DFT results

Calculations on Na<sub>2</sub>CeMnCl<sub>8</sub> (No. 10) with r2SCAN+U+rVV10 yield a formation energy relative to the convex hull of 37 meV/atom and a crystal density of 2.81 g/cm3.